Simulation summary

Q: What does r2SCAN+U give for Na2CeCoF8 (P2/m)?
A: The energy above hull is 80 meV/atom and the density is 4.28 g/cm³.

Q: What does r2SCAN+U give for Mn3O2F4 (P-1)?
A: The energy above hull is 46 meV/atom and the density is 4.32 g/cm³.

Task: estimate the r2SCAN+rVV10 result for PaSn2Se4 (Pbam).
Answer: energy above hull 56 meV/atom, cohesive energy 4.43 eV/atom, density 6.03 g/cm³ and formation energy with spin-orbit coupling -0.912 eV/atom

Task: estimate the r2SCAN+rVV10 result for Ag2PbRuCl8 (P-1).
Answer: energy above hull 40 meV/atom, cohesive energy 3.11 eV/atom, density 4.71 g/cm³ and formation energy with spin-orbit coupling -0.862 eV/atom

Q: What does r2SCAN give for Fr2CdFe(CN)6 (Fm-3m)?
A: The energy above hull is 0.0 meV/atom, the density is 4.15 g/cm³ and the formation energy with spin-orbit coupling is -0.181 eV/atom.

Task: estimate the r2SCAN result for Na3Cd3ReO8 (R-3m).
Answer: energy above hull 63 meV/atom, cohesive energy 4.05 eV/atom, density 5.81 g/cm³ and formation energy with spin-orbit coupling -1.600 eV/atom

Task: estimate the r2SCAN+rVV10 result for Y2InCl7 (Pnma).
Answer: energy above hull 0.0 meV/atom, cohesive energy 4.43 eV/atom and density 3.33 g/cm³

Task: estimate the r2SCAN+rVV10 result for Cs5SbS4Br2 (Amm2).
Answer: energy above hull 74 meV/atom, cohesive energy 3.20 eV/atom, density 3.55 g/cm³ and formation energy with spin-orbit coupling -1.367 eV/atom

Q: What does r2SCAN give for LaCeSe2F2 (P4mm)?
A: The energy above hull is 4 meV/atom, the cohesive energy is 5.74 eV/atom and the density is 6.46 g/cm³.

Q: What does r2SCAN+U give for BaSrInWO6 (C2/c)?
A: The energy above hull is 41 meV/atom and the density is 7.45 g/cm³.

Q: What does r2SCAN+rVV10 give for YPSe3S (P-1)?
A: The energy above hull is 1 meV/atom, the cohesive energy is 4.23 eV/atom and the density is 4.17 g/cm³.

Task: estimate the r2SCAN+rVV10 result for Tl2US4 (Pbam).
Answer: energy above hull 41 meV/atom, cohesive energy 4.25 eV/atom, density 6.71 g/cm³ and formation energy with spin-orbit coupling -0.939 eV/atom

Q: What does r2SCAN+rVV10 give for Cd3In2Cl8 (C2/m)?
A: The energy above hull is 39 meV/atom, the cohesive energy is 2.79 eV/atom and the density is 3.74 g/cm³.

Task: estimate the r2SCAN result for LaAgO3 (Pbcm).
Answer: energy above hull 0.0 meV/atom, cohesive energy 5.06 eV/atom and density 6.53 g/cm³

Q: What does r2SCAN+rVV10 give for C8H6N2O3S (P212121)?
A: The energy above hull is 471 meV/atom, the cohesive energy is 4.89 eV/atom and the density is 1.70 g/cm³.

Q: What does r2SCAN+rVV10 give for Ra3Sb2S8 (P-3m1)?
A: The energy above hull is 30 meV/atom, the cohesive energy is 3.98 eV/atom, the density is 5.07 g/cm³ and the formation energy with spin-orbit coupling is -1.265 eV/atom.

Q: What does r2SCAN+U give for MgFeP4O12 (C2/c)?
A: The energy above hull is 0.0 meV/atom and the density is 3.05 g/cm³.

Q: What does r2SCAN give for ScRuIn (I4mm)?
A: The energy above hull is 0.0 meV/atom, the cohesive energy is 4.75 eV/atom and the density is 7.99 g/cm³.

Q: What does r2SCAN give for BaScBS4 (P21/m)?
A: The energy above hull is 73 meV/atom, the cohesive energy is 5.10 eV/atom and the density is 3.61 g/cm³.

Task: estimate the r2SCAN result for PbGaF5 (I4/m).
Answer: energy above hull 11 meV/atom, cohesive energy 4.21 eV/atom, density 6.37 g/cm³ and formation energy with spin-orbit coupling -2.714 eV/atom

Task: estimate the r2SCAN result for Rb2AuH3 (C2/c).
Answer: energy above hull 42 meV/atom, cohesive energy 2.24 eV/atom, density 4.48 g/cm³ and formation energy with spin-orbit coupling -0.254 eV/atom

Q: What does r2SCAN give for CdPdO3 (R-3)?
A: The energy above hull is 42 meV/atom, the cohesive energy is 3.55 eV/atom and the density is 7.27 g/cm³.

Q: What does r2SCAN+rVV10 give for NbIrS4 (Pmn21)?
A: The energy above hull is 0.0 meV/atom, the cohesive energy is 5.35 eV/atom, the density is 5.94 g/cm³ and the formation energy with spin-orbit coupling is -0.905 eV/atom.

Q: What does r2SCAN give for LaAg4Ga (F-43m)?
A: The energy above hull is 105 meV/atom, the cohesive energy is 3.24 eV/atom and the density is 8.63 g/cm³.